## In3Ag (Pm-3m)
GGA-PBEsol results
volume of the conventional unit cell: 90.52 Å³
number of formula units Z: 1
volume per atom: 22.63 Å³

## gamma-WAg2O4 (Fd-3m)
r²SCAN results
volume of the conventional unit cell: 817.9 Å³
number of formula units Z: 8
volume per atom: 14.61 Å³

## CaAg2GeCl6 (R3)
MACE-MPA-0 (machine-learned potential) results
volume of the conventional unit cell (hexagonal axes, 30 atoms): 782.8 Å³
volume per atom: 26.09 Å³

## Ni8O9 (P-31m)
r2SCAN+U results
volume of the conventional unit cell (17 atoms): 160.1 Å³

## ZrN (R-3m)
r2SCAN+rVV10 results
volume of the conventional unit cell (hexagonal axes, Z = 15): 360.0 Å³

## SmPtSi (I41md)
MACE-MPA-0 (machine-learned potential) results
volume of the conventional unit cell: 254.0 Å³
number of formula units Z: 4

## B20 MnSi (P213)
r²SCAN results
volume of the conventional unit cell (Z = 4): 94.56 Å³
volume per atom: 11.82 Å³

## RuSn2 (I4/mcm)
GGA-PBEsol results
volume of the conventional unit cell (12 atoms): 230.8 Å³
volume per atom: 19.23 Å³

## GaSiAsSe (P-6m2)
r2SCAN+D4 results
volume of the conventional unit cell (Z = 2): 190.5 Å³

## Ni4PtFeMn4 (P4mm)
GGA-PBEsol results
volume of the conventional unit cell (10 atoms): 120.5 Å³

## AlGa3N3P (P3m1)
GGA-PBE results
volume of the conventional unit cell: 108.1 Å³
number of formula units Z: 1

## V5NiN4 (P-6m2)
GGA-PBE results
volume of the conventional unit cell (10 atoms): 94.50 Å³